Calculations on MgHf$_{4}$Rh$_{5}$ (P4/mmm) with r²SCAN yield an ω$_{p}$ of 4.75 eV, a square root of the mean-square Fermi velocity of 5.00 ×10⁵ m/s, an interconnect figure of merit ρλ of 11.3 ×10⁻¹⁶ Ω m², a ħω_p,min of 2.02 eV, a maximum plasma frequency of 5.64 eV and an electrical resistivity times electron mean free path (ρ·λ) for transport along the best axis of 8.10 ×10⁻¹⁶ Ω m². Calculations on YInO3 (Pnma) with r²SCAN yield a net magnetization of 0.00 Bohr magnetons per atom. Calculations on Cu$_{2}$MgSiSe$_{2}$S$_{2}$ (Fmm2) (calculated at 300 K) with r²SCAN yield a frequency ω at which the normalized cumulative κ$_{L}$ reaches 50% of 36 cm-1 and a frequency ω at which the normalized cumulative κ$_{L}$ reaches 90% of 107 cm-1. Calculations on Ni15Ti4O24 (P-3m1) with r²SCAN yield a computed smallest direct band-gap energy E$_{g}$,dir of 1.30 eV. With r2SCAN and r2SCAN+rVV10, we obtain for CsErZnTe$_{3}$ (Cmcm) a static k value of 11.3. With r2SCAN with HSE06 band edges, we obtain for Li on Mg's site in MgBeSe2 (I-42d) (in the growth that favours it most) (remark: further charges may be stable) an energy of defect formation with the Fermi level at the gap centre of -0.22 eV. Calculations on a-Ti$_{28.8}$Ga$_{5.5}$O$_{65.8}$ with r²SCAN (remark: a learned potential made the glass) yield a zero-frequency dielectric constant of 28.347. With r2SCAN+rVV10, we obtain for Ga$_{2}$O$_{3}$(100) [C2/m] with a NaI(110) [Fm-3m] overlayer a W$_{sep}$ of 0.294 J/m^2, a shortest film–substrate distance of 2.62 Å and an interface dipole potential of 0.0724 eV.